First-principles data

r2SCAN run on FrP3O8 [P-3] finished: C15 = 3.0 GPa
r2SCAN run on Zr4AgZn5 [P4/mmm] finished: Zr 4d PDOS at EF (states/eV/Zr atom) = 0.73, Ag 4d PDOS at EF (states/eV/Ag atom) = 0.027, Zn 3d PDOS at EF (states/eV/Zn atom) = 0.009
HSE06 run on SrLaAsSe [R3m], La-on-Sr antisite finished: (+/0) level relative to the valence band maximum = 1.35 eV, donor ionization energy (+/0) = 0.02 eV
PBEsol run on Co5Al [Cmmm] finished: lowest Γ-point phonon frequency excluding acoustic modes (imaginary reported as negative) = 154.8 cm-1
LDA run on Ti2VNi3 [R-3m] finished: V/N = 12.3 Å³ per atom
r2SCAN+rVV10 run on Li6Cd2O2(O2)3 [R3m] finished: E_form = -1.43 eV atom⁻¹
r2SCAN run on ZrTaC [C2/m] finished: Zr 4d PDOS at EF (states/eV/Zr atom) = 0.60, Ta 5d PDOS at EF (states/eV/Ta atom) = 0.81, C 2p PDOS at EF (states/eV/C atom) = 0.12
Stillinger-Weber (force field) run on Cd3ZnS3Se [Cm] finished: lowest Γ-point phonon frequency excluding acoustic modes (imaginary reported as negative) = 91.15 cm-1
r2SCAN, with independent particles run on La2Pd5GaO2 [I4/mmm] finished: imaginary part of the film's refractive index at 193 nm = 1.35, n_film(193 nm) = 1.60
r2SCAN run on Y6CrSi2S14 [P1] finished: electron effective mass mn* (density of states) = 2.8 m₀, effective density of states at the conduction band edge at room temperature = 1.2e+20 cm^-3, separation between the lowest conduction band and the next one of the same spin = 0.03 eV, effective mass (holes) = 14 m₀, valence band DOS mass = 8.6 m₀, NV (300 K) = 6.3e+20 cm^-3
HSE06 run on LiScSn2O6 [R3], +1.2% strain applied along the [0001] axis finished: calculated direct gap Eg,dir = 4.433 eV, strain-induced change in total energy = 1.041 meV atom⁻¹, stress along the uniaxial loading direction (positive for tension) = 2.428 GPa
band alignment in G0W0 (on r2SCAN's bands) run on HfSiO4 [I41/amd], (100) surface finished: surface G₀W₀ ionization energy (IE) of the lowest-energy facet = 9.87 eV, E_vac − E_CBM (G0W0, most stable face) = 1.59 eV
r2SCAN+rVV10 run on YSb3Se6 [P21/m] finished: volumetric mass density = 5.40 g/cm^3, decomposition energy (negative if stable) = 28 meV atom⁻¹, cohesion energy = 3.63 eV atom⁻¹
r2SCAN run on AgAuHF6 [P1] finished: electron effective mass mn* (density of states) = 12 m₀, effective density of states at the conduction band edge at room temperature = 1.1e+21 cm^-3, separation between the lowest conduction band and the next one of the same spin = 1.45 eV, effective mass (holes) = 7.6 m₀, valence band DOS mass = 6.3 m₀, NV (300 K) = 4e+20 cm^-3
r2SCAN+U run on Ba4Sn3VO12 [I4/mmm] finished: Curie-Weiss temperature θCW = -0.38 K
r2SCAN+rVV10 run on glassy Si–Se (13 at.% Si and 87 at.% Se) (remark: a learned potential made the glass) finished: gravimetric density = 3.901 g/cm^3, E-modulus = 11.890 GPa, average CN = 2.260, average bond length = 2.326 Å, formation energy per atom = -0.106 eV atom⁻¹
r2SCAN run on TiTaMoRu [F-43m], Hf at the Mo position, 1 of 8 replaced finished: electronic density of states near the Fermi level (within about 0.4 eV) = 0.636 states/eV per atom
LDA run on V2CAsP [P2/m] (remark: doubtful: the cell and its end members may not have kept one structure) finished: energy of mixing ΔE_mix (reference states: V2CAs2 and V2CP2, both in space group R-3m) = 19.86 meV atom⁻¹
r2SCAN run on Al7As6Sb [R3m], neutral As vacancy defect (site 6 of 6), 42-atom supercell, referenced to the pure elements finished: defect formation energy = 4.26 eV
r2SCAN run on InRhF6 [R-3], at 300 K finished: lattice thermal conductivity along the a axis = 7.2 W m⁻¹ K⁻¹, lattice thermal conductivity κl in the b direction = 7.2 W m⁻¹ K⁻¹, c-axis phonon thermal conductivity kph = 11 W m⁻¹ K⁻¹
r2SCAN+rVV10 run on VSbTe4 [C2/m] finished: net magnetization = 0.25 μB per atom
HSE06 run on glassy silicon-nitrogen-oxygen (40 at.% Si, 40 at.% N and 20 at.% O), Sc at the Si position, arithmetic mean over sites (remark: this method failed its lab check in oxides; a learned potential made the glass; the carrier often lies away from the defect) finished: acceptor ionization energy (0/-) = 0.93 eV, (0/-) level's depth below the conduction band minimum = 3.75 eV
r2SCAN+SOC run on ZnGa2Te3S [P1] finished: undoped Seebeck coefficient at 900 K in the density-of-states scattering model = -660 μV/K
r2SCAN run on VCrAl [I4mm] finished: electron effective mass mn* (density of states) = 1.4 m₀, effective density of states at the conduction band edge at room temperature = 4e+19 cm^-3, separation between the lowest conduction band and the next one of the same spin = 0.88 eV, energy of the opposite-spin conduction band minimum above the CBM = 0.07 eV, effective mass (holes) = 2.0 m₀, valence band DOS mass = 4.6 m₀
HSE06 run on Fe2Sc2O7 [Fd-3m] finished: calculated bandgap Eg for a single spin orientation = 3.09 eV
r2SCAN run on Mg2MnIn3S8 [C2/m] (remark: may be too low, without LO-TO splitting) finished: largest phonon frequency in the Brillouin zone = 384 cm-1
HSE06 run on TiP2O7 [P21/c] finished: calculated energy gap = 4.64 eV
r2SCAN run on NaCdAlF6 [Pnma], absolute temperature 300 K finished: 50% quantile of the κL-weighted phonon frequency distribution for a 100 nm grain size = 60 cm-1, 90% quantile of the κL-weighted phonon frequency distribution for a 100 nm grain size = 515 cm-1
r2SCAN run on Ni5InSe [P4/mmm] finished: bulk modulus K = 163 GPa
r2SCAN run on Ba(AsF3)(AsF6)2 [P212121] finished: me* = 3.40 m₀
r2SCAN run on EuAg4Sb2 [R-3m] finished: volume-specific absorption cross-section σ_abs/V of a small sphere in H₂O (400–700 nm) = 12 μm²/μm³, volume-specific absorption cross-section σ_abs/V of a small sphere in H₂O (700–1350 nm) = 3.8 μm²/μm³
r2SCAN run on La2Pd6Si3 [P-62m] finished: ρ × λ (worst axis) = 23.3 ×10⁻¹⁶ Ω m²